crystal & space group & system & theory & DOS within ~0.2 eV of E_F [states/eV per atom] & spin polarization P close to the Fermi level [%] & highest spin magnetic moment among all atomic sites [Bohr magnetons] \\
\hline
GdAgIn & #189 & on the lattice of GdCuIn & DFT (r2SCAN) & 0.423 & -1.55 & 6.874 \\